Compound  Space group  Case  Functional  Calculated E_gap [eV]  experiment
SnMg2SiN4  I-4, No. 82  ε_biax = -4.5% in the (001) plane, all other strains zero  GW (G₀W₀@r2SCAN)  4.38  -
CuPt-type In0.5Al0.5P  -  at 6 gigapascals  GW (G₀W₀@PBEsol)  1.85  In0.5Al0.5P (alloy, F-43m): smallest direct gap = 2.61 eV (film, 6e+17 carriers per cm³, p-type cladding layer in laser structure, photoreflectance)